{"compound": "Ru3CoSi8", "space_group": "#47", "method": "GGA-PBE", "conventional cell volume [Å³]": 173.4, "number of atoms in the cell": 12}
{"compound": "CdSnP2", "space_group": "P-4m2", "method": "r²SCAN", "volume of the conventional unit cell [Å³]": 101.9, "number of atoms in the cell": 4}
{"compound": "Sn2GeSiO8", "space_group": "#5", "method": "MACE-MPA-0 (machine-learned potential)", "unit cell volume [Å³]": 436.4, "number of formula units Z": 2, "volume per atom [Å³]": 18.18}
{"compound": "Re2B", "space_group": "P63/mmc", "method": "r²SCAN", "volume of the unit cell (Z = 2) [Å³]": 71.76}
{"compound": "Sn2AuPd3La2", "space_group": "#156", "method": "r²SCAN", "volume of the conventional unit cell [Å³]": 180.9, "number of atoms in the cell": 8}
{"compound": "ordered Hf0.5Zr1.5Ni", "space_group": "#99", "method": "r2SCAN+rVV10", "unit-cell volume (6 atoms) [Å³]": 108.7, "volume per atom [Å³]": 18.12}
{"compound": "In2Ni4CaLa", "space_group": "#187", "method": "GAM", "remark": "doubtful: it relaxed to a cell whose proportions differ from the given one's by over 8%", "volume of the conventional unit cell [Å³]": 158.1, "number of atoms in the cell": 8}
{"compound": "Cs6OBrCl3", "space_group": "#167", "method": "GGA-PBEsol", "unit cell volume (hexagonal axes) [Å³]": 2524, "number of formula units Z": 6}
{"compound": "HfScN2", "space_group": "#123", "method": "r²SCAN", "cell volume V (Z = 1) [Å³]": 45.60}
{"compound": "ordered Si0.5Ge0.5", "space_group": "#194", "method": "GGA-PBE", "unit cell volume [Å³]": 73.91, "number of atoms in the cell": 4, "volume per atom [Å³]": 18.48}
{"compound": "Sn2Pd4ScMg", "space_group": "#166", "method": "GGA-PBEsol", "unit cell volume (hexagonal axes) [Å³]": 403.6, "number of atoms in the cell": 24}
{"compound": "Ir2V3Ti3", "space_group": "#155", "method": "r²SCAN", "unit-cell volume (hexagonal axes, 24 atoms) [Å³]": 348.7}
{"compound": "CoZn3", "space_group": "Pm-3m", "method": "r²SCAN", "unit-cell volume (4 atoms) [Å³]": 50.72}
{"compound": "In3Ag2", "space_group": "#164", "method": "vdW-DF2", "unit cell volume (Z = 1) [Å³]": 145.9}
{"compound": "Bi3SbS2Te4", "space_group": "#6", "method": "HSE06+D3", "conventional cell volume (Z = 1) [Å³]": 314.0}
{"compound": "CdCs2SeS", "space_group": "#46", "method": "SCAN+rVV10", "cell volume V [Å³]": 722.9, "number of formula units Z": 4, "volume per atom [Å³]": 36.14}
{"compound": "CeHf3O8", "space_group": "P1", "method": "r²SCAN", "volume of the unit cell [Å³]": 141.6, "number of formula units Z": 1}
{"compound": "A15 Fe", "space_group": "Pm-3n", "method": "PET-OMat-S (machine-learned potential)", "cell volume [Å³]": 92.58, "number of atoms in the cell": 8}
{"compound": "calcite-type InBO3", "method": "MACE-MPA-0 (machine-learned potential)", "cell volume (hexagonal axes, Z = 6) [Å³]": 326.6, "volume per atom [Å³]": 10.89}
{"compound": "Pt2ZnSi2", "space_group": "#12", "method": "GGA-PBEsol", "unit cell volume [Å³]": 158.8, "number of formula units Z": 2}
{"compound": "PbAg2Se3", "space_group": "#36", "method": "r²SCAN", "volume of the unit cell (24 atoms) [Å³]": 694.4}
{"compound": "Zr3Si4C3Ge4", "space_group": "#160", "method": "rVV10", "unit-cell volume (hexagonal axes) [Å³]": 743.0, "number of atoms in the cell": 42}
{"compound": "SnCoBr6", "space_group": "#148", "method": "GGA-PBEsol", "unit cell volume (hexagonal axes, 24 atoms) [Å³]": 632.9}
{"compound": "BiGaMg10", "space_group": "#5", "method": "GGA-PBE", "unit cell volume (Z = 2) [Å³]": 551.5}